Computed values

* CuVO2 in P63/mmc: r²SCAN current spin polarization along the optimal direction 0.0 %, maximum altermagnetic splitting ΔE_max 0.00 eV, average altermagnetic (AM) splitting of opposite-spin bands 0.000 eV, energy by which the lowest altermagnetic ordering is favored over its best non-AM competitor -51.2 meV per magnetic atom
* Br3 K1 Ni1 in Pnma: r²SCAN+U+rVV10 current spin polarization along the optimal direction 0.0 %, maximum altermagnetic splitting ΔE_max 0.00 eV, average altermagnetic (AM) splitting of opposite-spin bands 0.000 eV, energy by which the lowest altermagnetic ordering is favored over its best non-AM competitor -0.3 meV per magnetic atom
* tavorite-type Fe(SO4)(OH): r²SCAN+rVV10 current spin polarization along the optimal direction 0.0 %, maximum altermagnetic splitting ΔE_max 0.00 eV, average altermagnetic (AM) splitting of opposite-spin bands 0.000 eV, energy by which the lowest altermagnetic ordering is favored over its best non-AM competitor -7.9 meV per magnetic atom
* N3 Os1 Sr3 in P63/m: r²SCAN current spin polarization along the optimal direction 0.0 %, maximum altermagnetic splitting ΔE_max 0.00 eV, average altermagnetic (AM) splitting of opposite-spin bands 0.000 eV
* SrPbCu2O4 in Imm2: r²SCAN current spin polarization along the optimal direction 1 %, maximum altermagnetic splitting ΔE_max 0.06 eV, average altermagnetic (AM) splitting of opposite-spin bands 0.013 eV, energy by which the lowest altermagnetic ordering is favored over its best non-AM competitor 37.1 meV per magnetic atom
* Mn2 O6 Sn1 in P42/mnm: r²SCAN+rVV10 current spin polarization along the optimal direction 0.0 %, maximum altermagnetic splitting ΔE_max 0.00 eV, average altermagnetic (AM) splitting of opposite-spin bands 0.000 eV, energy by which the lowest altermagnetic ordering is favored over its best non-AM competitor -13.1 meV per magnetic atom
* Cl2 Cr1 in Pnnm: r²SCAN+U current spin polarization along the optimal direction 0.0 %, maximum altermagnetic splitting ΔE_max 0.00 eV, average altermagnetic (AM) splitting of opposite-spin bands 0.000 eV, energy by which the lowest altermagnetic ordering is favored over its best non-AM competitor -8.6 meV per magnetic atom
* Co3 Li2 Mn1 O8 in R-3m: r²SCAN+U current spin polarization along the optimal direction 0.0 %, maximum altermagnetic splitting ΔE_max 0.00 eV, average altermagnetic (AM) splitting of opposite-spin bands 0.000 eV